Computed values

TiSnS3Se [P3m1]
functional: HSE06
theoretical band gap: 0.79 eV